With r²SCAN, we obtain for Ba4Au3Ge (space group Pmm2) a 4p-projected electron count per Ge site in the occupied bands of 3.9 and a germanium 4p band centre (filled states only, Fermi level at zero) of -1.44 eV.